With MN12-SX, we obtain for monoclinic Zr3S4Se2 in Cm, No. 8 a calculated energy band gap of 1.65 eV.

Calculations on monoclinic Sc6SbAs2S3 in C2/m, No. 12 with DFT (r2SCAN) yield a Fermi-level DOS including spin-orbit effects of 0.38 per eV per atom.

Calculations on tetragonal Th2AlH4 in I4/mcm, No. 140 with HSE06 with spin–orbit coupling yield an intrinsic S_aa(300 K) of 1 μV/K, an intrinsic S_aa(600 K) of 0 μV/K, an intrinsic S_aa(900 K) of -1 μV/K, a Seebeck coefficient along c at zero doping and T = 300 K of 8 μV/K, a Seebeck coefficient along c at zero doping and T = 600 K of 15 μV/K and a Seebeck coefficient along c at zero doping and T = 900 K of 17 μV/K.

With DFT (r2SCAN), we obtain for orthorhombic perovskite praseodymium gallate a density of 7.34 g cm⁻³ and an E_hull (compound itself excluded from the hull) of -11 meV atom⁻¹. When it is measured, the density is 7.399 g/cm³ (perovskite, from unit-cell volume).

With DFT (r2SCAN), we obtain for rhombohedral CuZr2N3 (01-18) in R3m, No. 160 a γ_surf of 1.41 J/m2.

With DFT (r2SCAN), we obtain for trigonal ScMgIr2Ga2 in P-3m1, No. 164 an elastic shear modulus of 62.3 GPa, a Young's modulus of 159 GPa, a Poisson's ratio (μ) of 0.28, a density of 10.4 g cm⁻³, a K of 102 GPa and a Ranganathan–Ostoja-Starzewski anisotropy index of 1.8.

With DFT (r2SCAN), we obtain for Hf4Cr4Si7 in I4/mmm (remark: metallic, and in good metals electrons carry most of the heat) a Pugh ratio (K/G) of 1.31, a longitudinal sound velocity of 5.89 km s⁻¹, a transverse sound velocity of 3.63 km s⁻¹, a mean sound velocity v_m of 4.00 km s⁻¹, a Debye temperature (Θ_D) of 484 K and a lower limit of lattice thermal conductivity of 1.2 W m-1 K-1.

With r²SCAN+rVV10, we obtain for monoclinic zirconium(IV) chloride (ZrCl4) in P2/c, No. 13 a calculated energy band gap of 3.92 eV.

With GFN1-xTB (tight binding), we obtain for orthorhombic Nb8Tl in Fmmm, No. 69 (remark: doubtful: it relaxed to a cell whose proportions differ from the given one's by over 8%; without LO-TO splitting) a highest-frequency Γ mode without LO–TO splitting of 182 cm-1.

Calculations on rhombohedral CsAmTe2 in R-3m, No. 166 with r²SCAN+rVV10 yield an unscreened free-carrier plasma energy ħω_p of 1.61 eV, a lowest principal unscreened plasma frequency of 0.55 eV, an energy of the lowest-lying plasmon of 9.25 eV, a solar absorptance of an opaque sample of 79 %, a daylight transmittance of a 10 nm film of 72 % and a spectral width of the hyperbolic regime of 0.22 eV.

With r²SCAN shifted to the HSE06 gap, we obtain for monoclinic CaLa2IrO6 in P21/c, No. 14 a calculated onset energy in excess of the band gap E_g of 0.02 eV, a direct absorption edge (α = 10 μm⁻¹) of 1.67 eV, an α_dir(589 nm) of 2.7 per μm and an ideal solar cell efficiency for a 0.5 μm thick absorber with direct absorption only of 18.5 %.

With r²SCAN+rVV10, we obtain for tetragonal Ba2La3Zn4 in I4/mmm, No. 139 (remark: the magnetic order is undecided) a total magnetic moment per atom of 0.06 μB/atom.